{"compound": "CsY4BiTe4", "space_group": "R-3m", "method": "r²SCAN", "volume of the unit cell (hexagonal axes, Z = 3) [Å³]": 1010}
{"compound": "Sr2Cu2O5", "space_group": "Pbam", "method": "PBEsol", "volume of the unit cell [Å³]": 217.9, "number of formula units Z": 2}
{"compound": "cubic Laves phase Au₂Na", "method": "PBEsol", "volume of the unit cell (Z = 8) [Å³]": 474.8, "volume per atom [Å³]": 19.78}
{"compound": "Au₂Mn", "space_group": "#139", "method": "MACE-MPA-0 (machine-learned potential)", "volume of the unit cell (6 atoms) [Å³]": 103.5}